First-principles data

At the r2SCAN level, silver indium molybdenum oxide (AgInMo₂O₈) (P3̄m1) shows an occupation n_4d per Mo atom of 3.4, a DOS-weighted average of E − E_VBM over occupied Mo 4d states of -4.33 eV, an occupation n_2p per O atom of 4.8 and a DOS-weighted average of E − E_VBM over occupied O 2p states of -2.71 eV.

At the r2SCAN level, intermetallic NbVMoRu (F4̄3m) shows an occupation n_4d per Ru atom of 7.2 and a Ru 4d-band center vs. E_F (occupied states) of -3.38 eV.

According to r2SCAN+rVV10, C₁₈H₁₆B₂F₈N₄ (P1̄) has an occupation n_2p per N atom of 3.1, a DOS-weighted average of E − E_VBM over occupied N 2p states of -4.79 eV, an occupation n_2p per F atom of 5.6 and a DOS-weighted average of E − E_VBM over occupied F 2p states of -3.58 eV.

At the r2SCAN level, rubidium gadolinium silver sulfide (Rb₂Gd₄Ag₄S₉) (C2/m) shows an occupation n_4p per Rb atom of 6.0, a DOS-weighted average of E − E_VBM over occupied Rb 4p states of -10.55 eV, an occupation n_4d per Ag atom of 9.8, a DOS-weighted average of E − E_VBM over occupied Ag 4d states of -3.62 eV, an occupation n_5d per Gd atom of 1.8 and an occupation n_4f per Gd atom of 7.1.